crystal	space group	system	theory	remark	result
WSTe	P-3m1	-	optB88-vdW	-	frequency of the lowest Γ-point optical mode (negative values denote imaginary frequencies) 21.61 cm-1
GeSi2	P2/m	-	PBEsol	-	frequency of the lowest Γ-point optical mode (negative values denote imaginary frequencies) 70.82 cm-1; mean κ_lat (T = 300 K) 42.15 W/(m K); Tr(κ_L)/3 at 300 K with zero isotopic mass variance 46.73 W/(m K)
SnGe₅S₂Te₄	Cm	-1% axial strain in the [100] direction	PBEsol	-	frequency of the lowest Γ-point optical mode (negative values denote imaginary frequencies) 43.76 cm-1
ordered GaP₀.₆Sb₀.₄	R3m	(11-20) in-plane biaxial strain of +2%	PET-OMat-S (machine-learned potential)	-	frequency of the lowest Γ-point optical mode (negative values denote imaginary frequencies) 36.00 cm-1
Ba₂FrF₅	I4/mmm	-	PBEsol	-	frequency of the lowest Γ-point optical mode (negative values denote imaginary frequencies) -58.44 cm-1; mean clamped-ion dielectric constant 2.471; mean long-wavelength refractive index 1.572; linear birefringence (e-ray index minus o-ray index) -0.025
CoCrTa₂	Fm-3m	-	r2SCAN	-	frequency of the lowest Γ-point optical mode (negative values denote imaginary frequencies) 161.5 cm-1
C₂Cl₄N₃P	Cmcm	4 GPa	HSE06+D3(BJ)	-	frequency of the lowest Γ-point optical mode (negative values denote imaginary frequencies) 44.57 cm-1
zinc-blende SiGe	F-43m	+3.6% uniaxial strain along [001], other dimensions held	LDA	-	frequency of the lowest Γ-point optical mode (negative values denote imaginary frequencies) 396.0 cm-1
ZnBaO₂	P3₁21	[1-100] axis strained by -3%, remaining dimensions unchanged	r2SCAN	-	frequency of the lowest Γ-point optical mode (negative values denote imaginary frequencies) 78.15 cm-1
V₂O₅	P-1	-	HSE06+D3(BJ)	-	frequency of the lowest Γ-point optical mode (negative values denote imaginary frequencies) 77.94 cm-1
Ti₂ZrSe₆	R-3	(0001) in-plane biaxial strain of +1.5%	rVV10	-	frequency of the lowest Γ-point optical mode (negative values denote imaginary frequencies) 64.20 cm-1
ordered Ba₀.₇₅Ca₀.₂₅Se	P4/mmm	[110] axis strained by -4.5%, remaining dimensions unchanged	r2SCAN	-	frequency of the lowest Γ-point optical mode (negative values denote imaginary frequencies) 37.55 cm-1; mean clamped-ion dielectric constant 4.960; mean long-wavelength refractive index 2.227
ordered Si₀.₅Ge₀.₁₂₅Sn₀.₃₇₅	Cm	-1% axial strain in the [100] direction	PBEsol	-	frequency of the lowest Γ-point optical mode (negative values denote imaginary frequencies) 49.38 cm-1
ordered Sn₀.₃₇₅Ge₀.₂₅Si₀.₃₇₅	P3m1	-	r2SCAN	-	frequency of the lowest Γ-point optical mode (negative values denote imaginary frequencies) 36.49 cm-1
PtS₂Cl₂	C2/m	+2.4% axial strain in the [010] direction	vdW-DF-cx	-	frequency of the lowest Γ-point optical mode (negative values denote imaginary frequencies) 107.4 cm-1
WS	I4₁md	-	PET-MAD-S 1.6 (machine-learned potential)	-	frequency of the lowest Γ-point optical mode (negative values denote imaginary frequencies) 52.26 cm-1
Cd3HgS3Se	R3m	-	LDA	-	frequency of the lowest Γ-point optical mode (negative values denote imaginary frequencies) 33.00 cm-1
low cristobalite (SiO₂)	-	(110) in-plane biaxial strain of +1%	PBEsol	-	frequency of the lowest Γ-point optical mode (negative values denote imaginary frequencies) 24.29 cm-1
IrW₃	Pm-3n	at the lattice parameters of Cr₃Ir	r2SCAN	doubtful	frequency of the lowest Γ-point optical mode (negative values denote imaginary frequencies) 137.8 cm-1
NbWMo2	F-43m	-	PBEsol	-	frequency of the lowest Γ-point optical mode (negative values denote imaginary frequencies) 188.6 cm-1; λ_e-ph 0.319; electronic mean free path at T = 300 K 14.74 nm
ordered In₀.₂Al₀.₈P	R3m	-	HSE06	-	frequency of the lowest Γ-point optical mode (negative values denote imaginary frequencies) 55.83 cm-1
LaNiRuSn2	P4/nmm	-	PET-OMat-S (machine-learned potential)	-	frequency of the lowest Γ-point optical mode (negative values denote imaginary frequencies) 47.96 cm-1
BiAsSe₃	R3m	3 GPa	r2SCAN+D3(BJ)	-	frequency of the lowest Γ-point optical mode (negative values denote imaginary frequencies) 48.34 cm-1
Li2Ga2Se3Te	C2	-1% biaxial strain in the (010) plane	r2SCAN	-	frequency of the lowest Γ-point optical mode (negative values denote imaginary frequencies) 67.57 cm-1; mean clamped-ion dielectric constant 5.724; mean long-wavelength refractive index 2.393